formula, symmetry, functional, magnetic moment [μB per formula unit]
CuBaSi₂P₃, "P2₁/m, #11", DFT-r2SCAN, 0.00